Calculated properties

Th2N2Se [P-3m1], substrate: AlN(0001)
functional: r2SCAN
strain at the best simple match to AlN(0001): 23.1 %
strain at the best match to AlN(0001) that keeps its symmetry: 11.2 %
smallest cell that fits AlN(0001) within 2%: 59 Å²